Computed values

formula, space group, functional, result
ReMoS4, "C2/m, no. 12", PBE+D3(BJ), unit cell volume 408.4 Å³; number of atoms in the cell 24; volume per atom 17.02 Å³
In3La, "Pm-3m, no. 221", LAK, conventional cell volume (Z = 1) 116.7 Å³
TlGeBrF6, "P1, no. 1", DFT (r2SCAN), volume of the conventional unit cell (Z = 1) 138.3 Å³
AlSr2S3, "C2/m, no. 12", DFT (r2SCAN), cell volume V 649.2 Å³; number of formula units Z 4
AlSb, F-43m, MACE-MPA-0 (machine-learned potential), unit cell volume 239.3 Å³; number of atoms in the cell 8
C15 NbCo2, Fd-3m, DFT (r2SCAN), cell volume V 311.5 Å³; number of formula units Z 8
NiPtMo, "Imm2, no. 44", PET-OMat-S (machine-learned potential), volume of the conventional unit cell (6 atoms) 83.48 Å³
CdZn2TeO6, "R3, no. 146", r²SCAN+D4, conventional cell volume (hexagonal axes) 344.6 Å³; number of atoms in the cell 30
In7As2Sb5, "R3m, no. 160", DFT (PBE), "unit-cell volume (hexagonal axes, Z = 3) 1450 Å³"
Pt6HfSc, "Fm-3m, no. 225", DFT (r2SCAN), cell volume V (32 atoms) 507.8 Å³
AgF5, "P21/c, no. 14", DFT (PBE), cell volume V (12 atoms) 204.7 Å³
Fe2PtPd, Pmmm, EAM (force field), volume of the unit cell 52.01 Å³; number of formula units Z 1